DFT results

When Cs₂PdN₁₂ (#14) is calculated with r2SCAN, the volume of the conventional unit cell is 558.0 Å³ and the number of atoms in the cell is 30.
We ran r2SCAN on ZnSe (#225) and found that its volume of the conventional unit cell is 150.3 Å³ and its number of formula units Z is 4.
We ran PET-OMat-S (machine-learned potential) on In₆AuNiCoPd (#6) and found that its volume of the conventional unit cell (10 atoms) is 199.6 Å³.
We ran HSE06+D3 on InTeCl (#58) and found that its volume of the conventional unit cell is 367.6 Å³ and its number of atoms in the cell is 12.
We ran r2SCAN on Ti₃AsSe₃ (#176) and found that its volume of the conventional unit cell is 305.4 Å³ and its number of atoms in the cell is 14.
We ran r2SCAN on AlCu₂RuSi (#129) and found that its volume of the conventional unit cell is 122.8 Å³ and its number of atoms in the cell is 10.
When Sr6AgN (C2/m) is calculated with r2SCAN+D3(BJ), the volume of the conventional unit cell (16 atoms) is 627.9 Å³ and the volume per atom is 39.25 Å³.
We ran r2SCAN on Al₄ZnCa₃O₁₀ (#29) and found that its volume of the conventional unit cell is 917.3 Å³ and its number of atoms in the cell is 72.